At the rVV10 level, ScBiSb2Se2Te4 [Pm] shows a volume of 32 Å^3/atom.
According to HSE06, Rb4Sr3UO8 [R-3m] has a calculated smallest direct band-gap energy Eg,dir of 2.71 eV, a calculated Eg (with SOC) of 2.56 eV and a calculated minimum direct band gap with spin-orbit coupling of 2.61 eV.
According to r2SCAN+rVV10, B2As [C2/m] has a G of 57 GPa and a Young's modulus of elasticity of 134 GPa.
According to HSE06, Sr3GeCl2 [Immm] has a calculated electronic band gap of 0.4 eV.
According to r2SCAN, Ca2Ni3AuGe4 [P-4m2] has an average QTAIM atomic volume of Ca of 13.2 Å^3, an average QTAIM atomic volume of Ni of 15.4 Å^3, an average QTAIM atomic volume of Au of 22.8 Å^3 and an average QTAIM atomic volume of Ge of 18.7 Å^3.
According to r2SCAN+rVV10, cubic ScAs(100) on hexagonal WC(10-10) has a work of separation of 1.99 J/m^2, a minimum interfacial distance of 2.02 Å and a Φ(ScAs) − Φ(WC) of -1.13 eV.
According to PBEsol+SOC, ScWO4 [Cmmm] has a density of electronic states g(E) within roughly 0.2 eV on either side of the Fermi level of 0.349 states/eV per atom.
According to r2SCAN+rVV10, K4Sb3 [Cmcm] has a ħω_p of 1.34 eV, a root-mean-square Fermi velocity of 3.35 ×10⁵ m/s, a figure of merit ρ0λ of 93.8 ×10⁻¹⁶ Ω m², a smallest principal plasma frequency of 0.35 eV, a maximum Drude plasma frequency of 2.20 eV and a ρ0λ along the best axis of 35.0 ×10⁻¹⁶ Ω m².
At the r2SCAN level, La2Pd2O5 [P42/m] shows an elastic constant C16 of 21.2 GPa.
At the r2SCAN+rVV10 level, C18H12CuN6S4 [P-1] shows a bulk/shear modulus ratio of 2.80, a P-wave velocity VP of 3.67 km s⁻¹, a transverse elastic wave velocity vt of 1.81 km s⁻¹, an average speed of sound of 2.03 km s⁻¹, a Debye temperature θD of 261 K and a minimum lattice thermal conductivity of 0.76 W/m-K.
At the HSE06 level, a Tl interstitial (Tl(i)) in TlCd(NO2)3 [R3] shows a (0/+) donor level above the valence band of 2.69 eV and a (0/+) donor level below the conduction band of 1.16 eV.
At the r2SCAN+U level, InNpCl5 [C2/c] shows an E_hull of 197 meV/atom and a density of 3.63 g cm⁻³.